With r2SCAN, we obtain for trigonal Ga$_{2}$Mn$_{2}$Si in P$\bar{3}$m1 a number of 3d electrons per manganese atom in filled states of 5.9, a normalized first moment of the occupied Mn 3d projected density of states about E$_{F}$ of -2.14 eV, a number of 4s electrons per gallium atom in filled states of 1.1, a normalized first moment of the occupied Ga 4s projected density of states about E$_{F}$ of -6.97 eV, a number of 4p electrons per gallium atom in filled states of 2.3 and a normalized first moment of the occupied Ga 4p projected density of states about E$_{F}$ of -3.79 eV.

With r2SCAN, we obtain for La2Cu4InAl3 in P-4m2 a number of 5s electrons per indium atom in filled states of 1.2, a normalized first moment of the occupied In 5s projected density of states about E$_{F}$ of -5.77 eV, a number of 5p electrons per indium atom in filled states of 2.4, a normalized first moment of the occupied In 5p projected density of states about E$_{F}$ of -2.74 eV, a number of 3p electrons per aluminum atom in filled states of 2.5 and a normalized first moment of the occupied Al 3p projected density of states about E$_{F}$ of -2.33 eV.

With r2SCAN, we obtain for tetragonal Au$_{4}$Cu$_{5}$Rh in P4/mmm a number of 4d electrons per rhodium atom in filled states of 8.4, a normalized first moment of the occupied Rh 4d projected density of states about E$_{F}$ of -2.27 eV, a number of 3d electrons per copper atom in filled states of 9.8, a normalized first moment of the occupied Cu 3d projected density of states about E$_{F}$ of -2.54 eV, a number of 5d electrons per gold atom in filled states of 9.7 and a normalized first moment of the occupied Au 5d projected density of states about E$_{F}$ of -4.90 eV.

With r2SCAN, we obtain for BaHo2PdO5 in P4/mbm a number of 5p electrons per barium atom in filled states of 5.9, an occupied Ba 5p band center relative to the valence band maximum of -11.45 eV, a number of 5d electrons per holmium atom in filled states of 1.3, an occupied Ho 5d band center relative to the valence band maximum of -3.11 eV, a number of 4d electrons per palladium atom in filled states of 8.6 and an occupied Pd 4d band center relative to the valence band maximum of -2.50 eV.

Calculations on orthorhombic PdSc$_{6}$C$_{4}$ in Cmcm with r2SCAN yield a number of 3d electrons per scandium atom in filled states of 1.7, a number of 4d electrons per palladium atom in filled states of 9.4, a normalized first moment of the occupied Pd 4d projected density of states about E$_{F}$ of -3.64 eV, a number of 2p electrons per carbon atom in filled states of 3.5 and a normalized first moment of the occupied C 2p projected density of states about E$_{F}$ of -1.61 eV.

With r2SCAN+rVV10, we obtain for orthorhombic La$_{7}$SbS$_{5}$ in Cmcm a number of 5d electrons per lanthanum atom in filled states of 2.1, a normalized first moment of the occupied La 5d projected density of states about E$_{F}$ of -2.76 eV, a number of 4f electrons per lanthanum atom in filled states of 0.2, a normalized first moment of the occupied La 4f projected density of states about E$_{F}$ of -2.30 eV, a number of 5s electrons per antimony atom in filled states of 1.5 and a normalized first moment of the occupied Sb 5s projected density of states about E$_{F}$ of -9.31 eV.

With r2SCAN+rVV10, we obtain for tetragonal EuBa$_{3}$Br$_{8}$ in I4/mmm a number of 5p electrons per barium atom in filled states of 6.0, an occupied Ba 5p band center relative to the valence band maximum of -14.31 eV, a number of 5d electrons per europium atom in filled states of 1.1, a number of 4f electrons per europium atom in filled states of 7.0, an occupied Eu 4f band center relative to the valence band maximum of -0.08 eV and a number of 4p electrons per bromine atom in filled states of 5.7.

With r2SCAN, we obtain for orthorhombic PdBaRbF$_{6}$ in Imma a number of 4p electrons per rubidium atom in filled states of 6.0, an occupied Rb 4p band center relative to the valence band maximum of -8.79 eV, a number of 5p electrons per barium atom in filled states of 5.9, an occupied Ba 5p band center relative to the valence band maximum of -10.31 eV, a number of 4d electrons per palladium atom in filled states of 7.9 and an occupied Pd 4d band center relative to the valence band maximum of -2.90 eV.

Calculations on ZrAuAl in Pnma with r2SCAN yield a number of 4d electrons per zirconium atom in filled states of 3.1, a normalized first moment of the occupied Zr 4d projected density of states about E$_{F}$ of -2.09 eV, a number of 5d electrons per gold atom in filled states of 9.5, a normalized first moment of the occupied Au 5d projected density of states about E$_{F}$ of -5.74 eV, a number of 3p electrons per aluminum atom in filled states of 2.6 and a normalized first moment of the occupied Al 3p projected density of states about E$_{F}$ of -3.11 eV.

Calculations on K2CaSi4O10 in P-1 with r2SCAN yield a number of 3p electrons per potassium atom in filled states of 6.0, an occupied K 3p band center relative to the valence band maximum of -11.16 eV, a number of 3p electrons per silicon atom in filled states of 0.9, an occupied Si 3p band center relative to the valence band maximum of -4.49 eV, a number of 2p electrons per oxygen atom in filled states of 5.2 and an occupied O 2p band center relative to the valence band maximum of -2.51 eV.

Calculations on cubic NbIrSr$_{2}$O$_{6}$ in Fm$\bar{3}$m with r2SCAN yield a number of 5d electrons per iridium atom in filled states of 7.0, an occupied Ir 5d band center relative to the valence band maximum of -3.14 eV, a number of 4d electrons per niobium atom in filled states of 2.7, an occupied Nb 4d band center relative to the valence band maximum of -5.82 eV, a number of 2p electrons per oxygen atom in filled states of 5.1 and an occupied O 2p band center relative to the valence band maximum of -4.72 eV.

With r2SCAN, we obtain for rhombohedral W$_{2}$Ba$_{3}$O$_{9}$ in R$\bar{3}$m a number of 5p electrons per barium atom in filled states of 5.9, an occupied Ba 5p band center relative to the valence band maximum of -10.32 eV, a number of 5d electrons per tungsten atom in filled states of 3.1, an occupied W 5d band center relative to the valence band maximum of -3.92 eV, a number of 2p electrons per oxygen atom in filled states of 5.0 and an occupied O 2p band center relative to the valence band maximum of -2.07 eV.

With r2SCAN, we obtain for orthorhombic La$_{2}$BaH$_{8}$ in Immm a number of 5p electrons per barium atom in filled states of 6.0, an occupied Ba 5p band center relative to the valence band maximum of -12.00 eV, a number of 5d electrons per lanthanum atom in filled states of 1.9, an occupied La 5d band center relative to the valence band maximum of -2.51 eV, a number of 4f electrons per lanthanum atom in filled states of 0.2 and an occupied La 4f band center relative to the valence band maximum of -1.51 eV.

With r2SCAN+U, we obtain for monoclinic KNiFeP$_{2}$O$_{8}$ in P2$_{1}$/c a number of 3p electrons per phosphorus atom in filled states of 1.0, an occupied P 3p band center relative to the valence band maximum of -5.25 eV, a number of 2p electrons per oxygen atom in filled states of 5.1 and an occupied O 2p band center relative to the valence band maximum of -3.06 eV.

With r2SCAN, we obtain for roterbärite (PdCuBiSe$_{3}$) a number of 6s electrons per bismuth atom in filled states of 1.9, an occupied Bi 6s band center relative to the valence band maximum of -10.77 eV, a number of 6p electrons per bismuth atom in filled states of 2.4, a number of 3d electrons per copper atom in filled states of 9.7, an occupied Cu 3d band center relative to the valence band maximum of -2.00 eV and a number of 4d electrons per palladium atom in filled states of 9.0.

Calculations on tetragonal Pt$_{2}$RuV in P4/mmm with r2SCAN yield a number of 3d electrons per vanadium atom in filled states of 3.8, a normalized first moment of the occupied V 3d projected density of states about E$_{F}$ of -2.38 eV, a number of 4d electrons per ruthenium atom in filled states of 7.3, a normalized first moment of the occupied Ru 4d projected density of states about E$_{F}$ of -2.80 eV, a number of 5d electrons per platinum atom in filled states of 8.8 and a normalized first moment of the occupied Pt 5d projected density of states about E$_{F}$ of -4.35 eV.

With r2SCAN, we obtain for hexagonal RhLaS in P$\bar{6}$m2 a number of 5d electrons per lanthanum atom in filled states of 2.0, a normalized first moment of the occupied La 5d projected density of states about E$_{F}$ of -3.28 eV, a number of 4f electrons per lanthanum atom in filled states of 0.3, a normalized first moment of the occupied La 4f projected density of states about E$_{F}$ of -1.98 eV, a number of 4d electrons per rhodium atom in filled states of 8.4 and a normalized first moment of the occupied Rh 4d projected density of states about E$_{F}$ of -2.24 eV.

With r2SCAN, we obtain for rhombohedral Pt$_{8}$PdCa$_{3}$ in R3m a number of 4d electrons per palladium atom in filled states of 9.6, a normalized first moment of the occupied Pd 4d projected density of states about E$_{F}$ of -1.63 eV, a number of 5d electrons per platinum atom in filled states of 9.1 and a normalized first moment of the occupied Pt 5d projected density of states about E$_{F}$ of -3.32 eV.

With r2SCAN+rVV10, we obtain for orthorhombic Sn$_{3}$PbTe$_{4}$ in Cmmm a number of 6s electrons per lead atom in filled states of 1.9, an occupied Pb 6s band center relative to the valence band maximum of -8.46 eV, a number of 6p electrons per lead atom in filled states of 1.9, a number of 5s electrons per tin atom in filled states of 1.9, an occupied Sn 5s band center relative to the valence band maximum of -6.67 eV and a number of 5p electrons per tin atom in filled states of 1.9.

With r2SCAN, we obtain for orthorhombic ScB$_{12}$C$_{2}$ in Imma a number of 3d electrons per scandium atom in filled states of 1.8, a normalized first moment of the occupied Sc 3d projected density of states about E$_{F}$ of -4.12 eV, a number of 2p electrons per boron atom in filled states of 2.3, a normalized first moment of the occupied B 2p projected density of states about E$_{F}$ of -7.15 eV, a number of 2p electrons per carbon atom in filled states of 3.2 and a normalized first moment of the occupied C 2p projected density of states about E$_{F}$ of -6.16 eV.

With r2SCAN, we obtain for tetragonal CuTa$_{4}$Ge in I422 a number of 5d electrons per tantalum atom in filled states of 4.1, a normalized first moment of the occupied Ta 5d projected density of states about E$_{F}$ of -2.25 eV, a number of 3d electrons per copper atom in filled states of 9.5, a normalized first moment of the occupied Cu 3d projected density of states about E$_{F}$ of -4.07 eV, a number of 4s electrons per germanium atom in filled states of 1.3 and a normalized first moment of the occupied Ge 4s projected density of states about E$_{F}$ of -10.13 eV.

Calculations on monoclinic Re$_{2}$PtBa$_{4}$O$_{12}$ in C2/m with r2SCAN yield a number of 2p electrons per oxygen atom in filled states of 5.0 and an occupied O 2p band center relative to the valence band maximum of -3.65 eV.

Calculations on UNi4In in F-43m with r2SCAN yield a number of 5s electrons per indium atom in filled states of 1.1, a normalized first moment of the occupied In 5s projected density of states about E$_{F}$ of -6.27 eV, a number of 5p electrons per indium atom in filled states of 2.1 and a normalized first moment of the occupied In 5p projected density of states about E$_{F}$ of -3.49 eV.

With r2SCAN, we obtain for CaNiIn2 in Cmcm a number of 3d electrons per nickel atom in filled states of 9.0, a normalized first moment of the occupied Ni 3d projected density of states about E$_{F}$ of -1.53 eV, a number of 5s electrons per indium atom in filled states of 1.3, a normalized first moment of the occupied In 5s projected density of states about E$_{F}$ of -5.72 eV, a number of 5p electrons per indium atom in filled states of 2.5 and a normalized first moment of the occupied In 5p projected density of states about E$_{F}$ of -2.70 eV.